Calculated properties

At the r²SCAN+rVV10 with HSE06 band edges level, PbFI on WSe2 (remark: this method failed a lab check: barrier for holes) shows a valence band offset Ev(WSe2) − Ev(PbFI) of 1.719 eV.

At the r2SCAN level, RhIn2Sn (Cmcm) shows a tin electric field gradient (Vzz) of 23.6 ×10²¹ V/m² and an asymmetry parameter of the electric field gradient at Sn of 0.62.

According to r2SCAN, YTaPt6 (P4/mmm) has an average volume of yttrium atoms by Bader partitioning of 12.2 Å3, an average volume of tantalum atoms by Bader partitioning of 11.7 Å3 and an average volume of platinum atoms by Bader partitioning of 17.9 Å3.

According to LDA, FeCu7 (I4/mmm) has a N(E) within ~0.2 eV of EF of 0.631 states/eV per atom, a near-EF spin polarization of -59.28 % and a largest atomic spin magnetic moment of 2.660 μB.